First-principles data

Q: What does r²SCAN give for LaBiF$_6$ (space group Amm2, No. 38)?
A: The largest electronic linear electro-optic coefficient r^el is 0.35 pm/V.